Computed values

CaCu<sub>4</sub>In (F-43m) | DFT (r2SCAN) | atomic volume 15.4 A^3/atom
Ag<sub>2</sub>CdGeTe<sub>3</sub>Se (Cm), H<sub>i</sub> | r²SCAN+rVV10 with HSE06 band edges (remark: further charges may be stable) | (+1/-1) thermodynamic transition level above the valence band edge 0.56 eV | (+1/-1) thermodynamic transition level below the conduction band edge 0.08 eV
ZrNiCuSi<sub>2</sub> (I-4m2) | SevenNet-l3i5 (machine-learned potential) | lowest zone-center optical phonon frequency (negative if imaginary) 136.7 cm-1
Ba<sub>2</sub>RhHO<sub>2</sub> (Immm) | DFT (r2SCAN) | largest site-resolved magnetic moment 0.13 μB | magnetization 0.03 T | absolute spin polarisation at the Fermi level 86 % | energetic preference for ferromagnetism over the lowest-lying alternative ordering 8 meV per magnetic atom